* TiTa2C2 (space group Immm): r2SCAN+SOC conventional cell volume (10 atoms) 127.0 Å³
* CaMn4O8 (space group R-3m): DFT (PBEsol) conventional cell volume (hexagonal axes) 453.8 Å³, number of formula units Z 3
* Sb4Se3SI4 (space group Pm): PET-OMat-S+D3(BJ) (machine-learned potential) conventional cell volume 363.4 Å³, number of formula units Z 1, volume per atom 30.28 Å³
* Hg4SSe2Te (space group P3m1): DFT (PBEsol) conventional cell volume 240.4 Å³, number of formula units Z 1, volume per atom 30.05 Å³
* ZrV2WN2 (space group Pmma): PET-MAD-S 1.6 (machine-learned potential) conventional cell volume 142.2 Å³, number of formula units Z 2
* MnCo5Ga4 (space group C2/m): DFT (r2SCAN) conventional cell volume 235.0 Å³, number of formula units Z 2
* YSc2Fe (space group P2_1/m): DFT (r2SCAN) conventional cell volume 370.1 Å³, number of formula units Z 4
* Al5InSb2As4 (space group P3m1): PET-OMat-S+D3(BJ) (machine-learned potential) conventional cell volume (12 atoms) 308.7 Å³, volume per atom 25.73 Å³
* SrZnTeO5 (space group C2/c): DFT (PBEsol) conventional cell volume 434.9 Å³, number of formula units Z 4
* CdPo (space group F-43m): r2SCAN+rVV10 conventional cell volume 301.6 Å³, number of atoms in the cell 8, volume per atom 37.70 Å³
* Na3As-type Na3P: TM conventional cell volume (Z = 2) 180.1 Å³, volume per atom 22.51 Å³
* RhPdZnIn (space group F-43m): DFT (r2SCAN) conventional cell volume (16 atoms) 244.8 Å³